Computed values

CaNiAs2 in I4/mmm; DFT (r2SCAN); states at the Fermi level per eV per atom of its element (Ca 3d): 0.29; states at the Fermi level per eV per atom of its element (Ni 3d): 0.71; states at the Fermi level per eV per atom of its element (As 4s): 0.019; states at the Fermi level per eV per atom of its element (As 4p): 0.43
RhPd15Cu4 in P4/mmm; DFT (r2SCAN); states at the Fermi level per eV per atom of its element (Rh 4d): 1.73; states at the Fermi level per eV per atom of its element (Pd 4d): 1.11; states at the Fermi level per eV per atom of its element (Cu 3d): 0.21
cubic NbW₂Mo in Fm3̄m; DFT (r2SCAN); states at the Fermi level per eV per atom of its element (Nb 4d): 0.28; states at the Fermi level per eV per atom of its element (W 5d): 0.35; states at the Fermi level per eV per atom of its element (Mo 4d): 0.38
monoclinic La₆Ru₂PdBr₃ in C2/m; r²SCAN+rVV10; states at the Fermi level per eV per atom of its element (La 5d): 0.50; states at the Fermi level per eV per atom of its element (La 4f): 0.039; states at the Fermi level per eV per atom of its element (Ru 4d): 0.11; states at the Fermi level per eV per atom of its element (Pd 4d): 0.025; states at the Fermi level per eV per atom of its element (Br 4p): 0.030
Ca6Mg3In in P21/m; DFT (r2SCAN); states at the Fermi level per eV per atom of its element (Ca 3d): 0.66; states at the Fermi level per eV per atom of its element (In 5s): 0.014; states at the Fermi level per eV per atom of its element (In 5p): 0.69
Mg4Pd3Pt in R-3m; DFT (r2SCAN); states at the Fermi level per eV per atom of its element (Pd 4d): 0.21; states at the Fermi level per eV per atom of its element (Pt 5d): 0.24
monoclinic Ca₃Al₂ in C2/c; DFT (r2SCAN); states at the Fermi level per eV per atom of its element (Ca 3d): 0.40; states at the Fermi level per eV per atom of its element (Al 3p): 0.65
TmZnGa in P63/mmc; DFT (r2SCAN); states at the Fermi level per eV per atom of its element (Tm 5d): 0.76; states at the Fermi level per eV per atom of its element (Zn 3d): 0.017; states at the Fermi level per eV per atom of its element (Ga 4s): 0.007; states at the Fermi level per eV per atom of its element (Ga 4p): 0.23